Simulation summary

At the DFT (r2SCAN) level, Ga₂S₃ (gallium sulfide) (R-3) shows a conventional cell volume (hexagonal axes, 30 atoms) of 562.3 Å³.

At the MACE-MPA-0 (machine-learned potential) level, intermetallic V₃Co₇ (C2/m) shows a volume of the unit cell (Z = 2) of 222.6 Å³.

At the PET-OMat-S (machine-learned potential) level, HfNi₆Ge₃Si₃ (P-6m2) shows a unit cell volume of 168.1 Å³ and a number of atoms in the cell of 13.

According to MACE-MPA-0 (machine-learned potential), Hf₃Co₃GeSi₂ (P-6) has a conventional cell volume of 133.1 Å³ and a number of formula units Z of 1.

According to DFT (PBEsol), intermetallic Mn₃Pt₂Fe₃ (R-3m) (remark: not the ground state) has a conventional cell volume (hexagonal axes) of 302.9 Å³ and a number of formula units Z of 3.

At the AM05 level, ordered Al₂Se₂.₅S₀.₅ (P1) shows a volume of the unit cell of 245.4 Å³ and a number of atoms in the cell of 10.

According to DFT (PBE), intermetallic Ca₂Pr₇Cu₂Bi₉ (P-3) has a volume of the conventional unit cell of 652.4 Å³, a number of atoms in the cell of 20 and a volume per atom of 32.62 Å³.

According to SCAN, intermetallic AgPd₂Zn (Fm-3m) has a unit cell volume (16 atoms) of 239.5 Å³ and a volume per atom of 14.97 Å³.

At the rev-vdW-DF2 level, CdI2-type CoO₂ shows a unit cell volume (Z = 1) of 28.53 Å³.

According to DFT (r2SCAN), NiAs-type BaO (P6₃/mmc) has a unit cell volume of 82.16 Å³, a number of formula units Z of 2 and a volume per atom of 20.54 Å³.

At the hybrid DFT (HSE06) level, ordered Ba₀.₅Ca₀.₅O (P4/mmm) shows a unit-cell volume (4 atoms) of 71.81 Å³ and a volume per atom of 17.95 Å³.

At the PBE+D3(BJ) level, La₂CuS₄ (lanthanum copper sulfide) (I4/mmm) shows a volume of the conventional unit cell (Z = 2) of 297.9 Å³ and a volume per atom of 21.28 Å³.